Simulation summary

| Compound | Symmetry | Case | Theory | Mean isomer shift δ with respect to CaSnO3 or SnO2 [mm/s] |
|---|---|---|---|---|
| SrIrPdSn2 | P4/nmm | 119Sn Mössbauer effect | r2SCAN | 1.71 |
| Sn3TeSeS | P2_1/m | 119Sn Mössbauer effect | r2SCAN+rVV10 | 3.29 |
| Sr3AlSn2 | Pnma | 119Sn Mössbauer effect | r2SCAN | 1.89 |
| SrCuSn3 | I4mm | 119Sn Mössbauer effect | r2SCAN | 2.26 |
| Ca4Ag5Sn3 | Cm | 119Sn Mössbauer effect | r2SCAN | 1.87 |
| Zr18Co5Sn4 | Pm | 119Sn Mössbauer spectrum | r2SCAN | 1.77 |
| Sr2AgAu3Sn4 | P-4m2 | 119Sn Mössbauer effect | r2SCAN | 2.03 |
| Sc2FeSn6 | Cmmm | 119Sn Mössbauer spectrum | r2SCAN | 2.08 |